At the PBE level, M'-type TbTaO4 shows a shear modulus G of 68.3 GPa and a Young's modulus E of 177 GPa.
At the r2SCAN level, LaIrGe (Pnma) (without spin polarization) shows a shear modulus G of 56.8 GPa and a Young's modulus E of 146 GPa.